DFT results

CaPtGeSi2 [Fmm2] by DFT (r2SCAN) => unit cell volume (Z = 4) 367.0 Å³, volume per atom 18.35 Å³
Hf3N4 [C2/m] by DFT (r2SCAN) => unit-cell volume 183.8 Å³, number of formula units Z 2
zinc phosphide (ZnP2) [Pna2_1, no. 33] by DFT (r2SCAN) => conventional cell volume (12 atoms) 235.2 Å³, volume per atom 19.60 Å³
MgIn2GeN4 [I-42m, no. 121] by MS1 => cell volume V (16 atoms) 219.1 Å³